First-principles data

A (110)-oriented surface of caesium niobate (CsNbO₃) (I4/mmm, tetragonal) was studied in r²SCAN+rVV10, where its surface energy σ equals 0.3 J m⁻². the Pb₂TeS (11-20) surface (R-3m, rhombohedral) (t_film = 8.9 Å) was studied in PBE, where its surface energy σ equals 0.2 J m⁻².